Simulation summary

the cesium thulium neptunium sulfide Cs₃Tm₃NpS₈ in #166 was studied in r²SCAN+rVV10, where its electron density of states mass equals 7.0 m_e, its effective density of conduction states at 300 K equals 4.7e+20 per cm³, its distance to the next conduction band of its spin equals 0.01 eV, its hole mass equals 8.5 m_e, its hole density of states mass equals 5.6 m_e and its effective density of valence states at 300 K equals 3.3e+20 per cm³.